Computed values

* Rb2SCl6 [Fm-3m], -0.5% axial strain in the [111] direction: PBEsol+D3(BJ) strain energy 0.066 meV per atom, uniaxial stress (tension positive) -0.175 GPa
* Ti4C2S [Cmcm]: r²SCAN plasma frequency ωp 2.68 eV, root-mean-square Fermi velocity 2.45 ×10⁵ m/s, figure of merit ρ0λ 17.9 ×10⁻¹⁶ Ω m², smallest intraband plasma frequency 2.18 eV, maximum plasma energy ħω_p 3.36 eV, best-axis ρλ 12.0 ×10⁻¹⁶ Ω m²
* ScSbGa2O6 [R3]: PBEsol formation enthalpy -2.14 eV per atom
* P-3m1 SrZn2As2(0001) on F-43m AlAs(111)B, fit 3: r2SCAN+rVV10 with HSE06 band edges valence band offset Ev(film) − Ev(substrate) 0.683 eV, conduction band offset Ec(film) − Ec(substrate) -0.209 eV
* Mg2AgInSe4 [I-42m]: HSE06 calculated Eg^dir 2.196 eV
* Mg4SSeTe2 [Cm]: PBEsol frequency of the lowest Γ-point optical mode (negative values denote imaginary frequencies) 44.05 cm^-1, mean clamped-ion dielectric constant 5.181, direction-averaged n(0) 2.276
* Mn3GeC [I4/mcm]: r²SCAN slope of ln(magnetic moment) vs. ln(volume) 1.43, bulk modulus 141 GPa
* NaTl2PuCl6 [P21/c]: r2SCAN+U calculated band gap 2.04 eV
* AgInGa4Te8 [C2], n-type conduction: HSE06 with spin–orbit coupling thermopower S with 1e+18 carriers/cm³ at room temperature -309 μV K⁻¹, thermopower S with 1e+19 carriers/cm³ at room temperature -149 μV K⁻¹, thermopower S with 1e+20 carriers/cm³ at room temperature -50 μV K⁻¹
* Mn2Al3Ga3 [P2/m]: r²SCAN D(E) averaged from about 0.2 eV below to about 0.2 eV above EF 0.413 states/eV per atom, spin polarization near the Fermi level 26.92 %, largest single-site spin moment (m_max) 2.555 Bohr magnetons
* Cs3BAs2 [C2/c], electrons: HSE06 with spin–orbit coupling thermopower S with 1e+18 carriers/cm³ at room temperature -507 μV K⁻¹, thermopower S with 1e+19 carriers/cm³ at room temperature -314 μV K⁻¹, thermopower S with 1e+20 carriers/cm³ at room temperature -145 μV K⁻¹, thermopower S with 1e+21 carriers/cm³ at room temperature -41 μV K⁻¹
* BiAlF6 [R-3], external pressure of 8 GPa: LDA calculated Eg^dir 5.312 eV
* YCuAs2 [P4/nmm]: r²SCAN free-carrier plasma energy without interband screening 5.31 eV, smallest principal Drude plasma energy ħω_p 1.19 eV, energy of the lowest-lying plasmon 16.96 eV, solar absorptivity of the opaque material 46 %, light transmittance τv of a 10 nm layer 37 %, hyperbolic bandwidth 0.99 eV
* Zn2AlAsO6 [C2/c], positive charge carriers (holes): HSE06 with spin–orbit coupling thermopower S with 1e+18 carriers/cm³ at room temperature 760 μV K⁻¹, thermopower S with 1e+19 carriers/cm³ at room temperature 562 μV K⁻¹, thermopower S with 1e+20 carriers/cm³ at room temperature 364 μV K⁻¹, thermopower S with 1e+21 carriers/cm³ at room temperature 168 μV K⁻¹
* Zr3HfO8 [I-42m]: r²SCAN (remark: doubtful: two programs disagree under PBEsol) mean phonon thermal conductivity κph at a temperature of 300 K 3.617 W/(m K), lattice thermal conductivity (κxx + κyy + κzz)/3 at room temperature with one isotope per element 3.622 W/(m K)
* β-BaZn2As2, (0 0 1) surface plane: r2SCAN+rVV10 surface energy per unit area 0.69 J m⁻²
* C16H21BrO [P21]: r2SCAN+rVV10 E_above_hull 150 meV per atom, crystal binding energy relative to isolated atoms 4.64 eV per atom, ρ 1.47 g cm⁻³
* C4H9NO [P21/c]: r2SCAN+rVV10 bulk modulus B 13 GPa
* Y4PdSn3 [Pmm2]: r²SCAN bulk modulus B 72 GPa
* RuCoAl [Cmcm], +1.6% equibiaxial strain in (001): HSE06 D(E) averaged from about 0.2 eV below to about 0.2 eV above EF 0.276 states/eV per atom, spin polarization near the Fermi level -9.97 %, largest single-site spin moment (m_max) 2.310 Bohr magnetons, strain energy 7.380 meV per atom, half-trace of the in-plane stress tensor (compression negative) 5.550 GPa
* KAgSbSe3 [P21/m]: r2SCAN+rVV10 principal component of the electric field gradient at the potassium site -0.82 ×10²¹ V/m², ηQ(K) 0.29, magnitude of e²qQ/h at the K site 1.20 MHz, highest K NQR frequency 0.607 MHz, principal component of the electric field gradient at the silver site 2.04 ×10²¹ V/m², ηQ(Ag) 0.51
* RuCu2 [I4/mmm]: LDA D(E) averaged from about 0.2 eV below to about 0.2 eV above EF 0.808 states/eV per atom, average electron speed at the Fermi level 4.221 10⁵ m/s
* YAgSe2 [R-3m]: r2SCAN+rVV10 E_above_hull 122 meV per atom, crystal binding energy relative to isolated atoms 4.54 eV per atom, ρ 4.91 g cm⁻³ [lab value: YAgSe2 (orthorhombic, AgErSe2 type, P212121): density 5.79 g/cm³ (X-ray density)]
* Ta4InSiC2 [P-6m2]: r²SCAN principal component of the electric field gradient at the carbon site 0.02 ×10²¹ V/m²
* In5As3SO2 [Pmm2]: SevenNet-l3i5 (machine-learned potential) bulk modulus B 35 GPa
* TiNb4Te8 [P63/mmc]: r2SCAN+rVV10 average volume per atom 25.6 Å3/atom
* Ca7Au3 [Pbca]: r²SCAN dNN(Ca–Au) 2.95 Å
* Mn2FeSi [Pmmm]: r²SCAN net magnetization 0.00 μ_B/atom
* SnSi4C3Ge2 [Cm]: r²SCAN formation enthalpy 0.24 eV per atom
* C14H18N2O4 [P-1]: r2SCAN+rVV10 C 2p PDOS per atom integrated over occupied states 2.7, C 2p-band center vs. VBM (occupied states) -4.92 eV, H 1s PDOS per atom integrated over occupied states 0.7, H 1s-band center vs. VBM (occupied states) -5.58 eV, O 2p PDOS per atom integrated over occupied states 4.7, O 2p-band center vs. VBM (occupied states) -2.41 eV
* disodium triselenide [Pnma], phosphorus atom occupying a selenium lattice site, Wyckoff site 4c, atomic coordinates 0.38, 0.25, 0.2: HSE06 (0/+1) donor level above the valence band 0.09 eV, (0/+1) donor level below the conduction band 1.31 eV, (−1/0) acceptor level above the valence band 1.27 eV, (−1/0) acceptor level below the conduction band 0.12 eV
* Pmc21 InGaN2(010) [wurtzite (10-10)] on Pna21 ZnSiN2(010): r2SCAN+rVV10 with HSE06 band edges valence band offset Ev(film) − Ev(substrate) 0.22 eV, conduction band offset Ec(film) − Ec(substrate) -3.07 eV